First-principles data

Crystal; Symmetry; Functional; Average volume per atom [A^3/atom]
N6Ta3Y; R3; r²SCAN; 12.2